Cs(NO3)2 (C2/c) was studied in DFT-HSE06, where its theoretical min. direct gap equals 0.24 eV.

Ti3C2N (Immm) was studied in OFR2, where its mean atomic volume equals 10 A^3/atom.